DFT results

Task: estimate the PBE+D3 result for GaAlNSb (Pmm2).
Answer: unit cell volume (4 atoms) 74.61 Å³

Q: What does DFT-PBEsol give for FeRh3Ga2 (P4/mmm)?
A: The unit cell volume is 79.44 Å³, the number of atoms in the cell is 6 and the volume per atom is 13.24 Å³.

Task: estimate the r2SCAN+U result for double perovskite barium manganese tungstate.
Answer: cell volume V 556.0 Å³, number of formula units Z 4 and volume per atom 13.90 Å³

Task: estimate the DFT-r2SCAN result for LaY3GePTe2 (Pm).
Answer: cell volume V 224.6 Å³ and number of formula units Z 1